formula; space group; theory; result
Nb2Ni9Al; P4/mmm; r2SCAN meta-GGA; (ρλ)_max (worst transport axis) 38.8 ×10⁻¹⁶ Ω m²
In8GaSn5; I-4; r2SCAN meta-GGA; (ρλ)_max (worst transport axis) 16.3 ×10⁻¹⁶ Ω m²
La6Ag2Zn; P-3m1; r2SCAN meta-GGA; (ρλ)_max (worst transport axis) 23.8 ×10⁻¹⁶ Ω m²
Ni3RhPt4; I4/mmm; r2SCAN meta-GGA; "(ρλ)_max (worst transport axis) 8.23 ×10⁻¹⁶ Ω m²; spin polarization of the current -16 %"
Zr3CuAl3Ge2; P-62m; r2SCAN meta-GGA; (ρλ)_max (worst transport axis) 101 ×10⁻¹⁶ Ω m²
Mg2CuZn; Cmcm; r2SCAN meta-GGA; (ρλ)_max (worst transport axis) 19.4 ×10⁻¹⁶ Ω m²
Zr3Ir2CuZnGa2; Amm2; r2SCAN meta-GGA; (ρλ)_max (worst transport axis) 58.2 ×10⁻¹⁶ Ω m²
Mg6PdAu5; Immm; r2SCAN meta-GGA; (ρλ)_max (worst transport axis) 10.8 ×10⁻¹⁶ Ω m²
Y2Au3Al5; Ibam; r2SCAN meta-GGA; (ρλ)_max (worst transport axis) 22.3 ×10⁻¹⁶ Ω m²
La2GaSi; P21/m; r2SCAN meta-GGA; (ρλ)_max (worst transport axis) 135 ×10⁻¹⁶ Ω m²
Mg2Pd3In5; Cmc21; r2SCAN meta-GGA; (ρλ)_max (worst transport axis) 25.8 ×10⁻¹⁶ Ω m²
Nb2W3Mo; Cmmm; r2SCAN meta-GGA; (ρλ)_max (worst transport axis) 9.58 ×10⁻¹⁶ Ω m²
MoMnB2; Amm2; r2SCAN meta-GGA; (ρλ)_max (worst transport axis) 33.2 ×10⁻¹⁶ Ω m²
LaNi9Si3; C2/m; r2SCAN meta-GGA; (ρλ)_max (worst transport axis) 23.9 ×10⁻¹⁶ Ω m²
Mg2Pd5Al; Pbam; r2SCAN meta-GGA; (ρλ)_max (worst transport axis) 20.9 ×10⁻¹⁶ Ω m²
Ti4Nb4Ru; Fmmm; r2SCAN meta-GGA; (ρλ)_max (worst transport axis) 12.9 ×10⁻¹⁶ Ω m²
LaScZn; P4/nmm; r2SCAN meta-GGA; (ρλ)_max (worst transport axis) 25.3 ×10⁻¹⁶ Ω m²
Gd10Si8O3; P6/mmm; r2SCAN meta-GGA; "(ρλ)_max (worst transport axis) 60.4 ×10⁻¹⁶ Ω m²; spin polarization of the current 9 %"
Y4ZnInAl2; R-3m; r2SCAN meta-GGA; (ρλ)_max (worst transport axis) 29.5 ×10⁻¹⁶ Ω m²
Sc4Rh2PdAu; R-3m; r2SCAN meta-GGA; (ρλ)_max (worst transport axis) 9.67 ×10⁻¹⁶ Ω m²
PrIrGe2; Immm; r2SCAN meta-GGA; (ρλ)_max (worst transport axis) 47.2 ×10⁻¹⁶ Ω m²
Ni3PdN; Cmmm; r2SCAN meta-GGA; "(ρλ)_max (worst transport axis) 16.5 ×10⁻¹⁶ Ω m²; spin polarization of the current 8 %"
ThCr2Si2-type ScCo2Si2; -; r2SCAN meta-GGA; (ρλ)_max (worst transport axis) 17.8 ×10⁻¹⁶ Ω m²
Y3Pd2Au; P21/m; r2SCAN meta-GGA; (ρλ)_max (worst transport axis) 30.9 ×10⁻¹⁶ Ω m²